Computed values

We ran r2SCAN meta-GGA on MnS2 (Pnnm) and found that its hull distance is 160 meV/atom, its cohesive energy per atom is 3.67 eV per atom, its electronic DOS g(E_F) is 0.24 per eV per atom, its bare Sommerfeld coefficient is 1.71 mJ/(mol K²) and its mass density is 3.78 g/cm^3. Measurements on MnS2 (Pa-3) find a density of 3.463 g/cm³ (specific gravity relative to water). When Y2Sc4Ga3N3 (C2/c) is calculated with r2SCAN meta-GGA, the hull distance is 98 meV/atom, the cohesive energy per atom is 5.30 eV per atom, the electronic DOS g(E_F) is 0.21 per eV per atom, the bare Sommerfeld coefficient is 5.8 mJ/(mol K²) and the mass density is 5.14 g/cm^3. We ran r2SCAN meta-GGA on Zr5Re24 (I-43m) and found that its hull distance is 0.0 meV/atom, its cohesive energy per atom is 7.48 eV per atom, its electronic DOS g(E_F) is 0.79 per eV per atom, its bare Sommerfeld coefficient is 53.9 mJ/(mol K²), its mass density is 17.71 g/cm^3 and its heat of formation with spin-orbit effects included is -0.249 eV per atom. We ran r2SCAN+rVV10 on C14H26CoO6 (P-1) and found that its lattice vibrational entropy at 50 K is 47 J/(mol K), its lattice vibrational entropy at 100 K is 146 J/(mol K), its lattice vibrational entropy at 200 K is 334 J/(mol K), its lattice vibrational entropy at 298 K is 484 J/(mol K), its lattice vibrational entropy at 600 K is 874 J/(mol K) and its lattice vibrational entropy at 1000 K is 1274 J/(mol K).